Simulation summary

Ge2O11Rb3U2 in P21/c, no. 14 was studied in r²SCAN+U, where its mean Bader charge (Rb) equals 0.89 e, its mean Bader charge (U) equals 2.98 e, its mean Bader charge (Ge) equals 2.45 e and its mean Bader charge (O) equals -1.23 e.
CoIrAsO6 in P-31c was studied in r²SCAN+U, where its mean Bader charge (Co) equals 1.51 e, its mean Bader charge (Ir) equals 2.03 e, its mean Bader charge (As) equals 2.80 e and its mean Bader charge (O) equals -1.06 e.